crystal; theory; magnetic moment per atom [Bohr magnetons per atom]
beta-TlB₃O₅; r2SCAN meta-GGA; 0.00